Simulation summary

MgZrN2 (I41/amd, No. 141), Mg vacancy defect (VMg) / HSE06 / ε(2−/4+) − Ev 0.49 eV / Ec − ε(2−/4+) 1.11 eV
Na2Co(HPO3)2 (P212121, No. 19) / r2SCAN+U / u_rms(O) along a at 298 K 0.125 Å / root-mean-square displacement of oxygen atoms along b at 298 K 0.124 Å / u_rms of O along c at 298 K 0.115 Å
Mg2TaN3 (Cmc21) / r2SCAN / centre wavenumber of the strongest Raman band 850 cm^-1 / area percentage of the strongest Raman peak 37 / absolute Raman scattering efficiency of the strongest line 180 ×10⁻⁹ per cm per sr / Raman efficiency (total) 480 ×10⁻⁹ per cm per sr / average high-frequency dielectric constant ε∞ 4.89
LiBeP (P4/nmm, No. 129), n-type carriers / HSE06 + SOC / (S²σ/τ)_max at room temperature subject to abs(S) ≥ 100 μV/K 3.5 ×10¹⁰ W/(m K² s)
Cu2InAlSe2S2 (P1, No. 1) / r2SCAN, averaged at 300 K, over all directions / average hole effective mass 0.97 mₑ
ThRuAl (Pnma, No. 62) / r2SCAN / theoretical band gap with SOC 0.00 eV
Ag3VSe4 (Pmn21, No. 31) / r2SCAN+rVV10 shifted to the HSE06 gap / refractive index at 589 nm for light polarized along a 3.86 / nb(589 nm) 3.26 / refractive index n in the crystallographic c direction at λ = 589 nm 3.59
ScZr2Al (P4/mmm) / r2SCAN / ⟨q_Bader⟩(Sc) 1.15 e / ⟨q_Bader⟩(Zr) 0.18 e / ⟨q_Bader⟩(Al) -1.50 e
BaRh2Ge4S6 (Pbca) / HSE06 / theoretical minimum direct band gap 2.06 eV / theoretical band gap with SOC 2.05 eV
GeS (P21/m, No. 11), Ge antisite on the S site (GeS), in the growth regime where the defect forms most readily / r2SCAN+rVV10 with HSE06 band edges (remark: further charges may be stable; The perfect crystal gains by a distortion that a defect or a carrier set off in another calculation, so it is probably unstable at 0 K, and these numbers are for the undistorted form) / formation energy with the Fermi level at midgap 1.30 eV
CaScAu4Zn2 (R-3m, No. 166) / r2SCAN / width of the hyperbolic frequency range 0.00 eV / mean interband ε″ (800–2500 nm) 37
Ba2Mn2Sb2O (P63/mmc, No. 194), at T = 600 K / r2SCAN+rVV10 / phonon frequency at 50% of cumulative κ_lat (grain size 100 nm) 56 cm^-1 / phonon frequency at 90% of cumulative κ_lat (grain size 100 nm) 94 cm^-1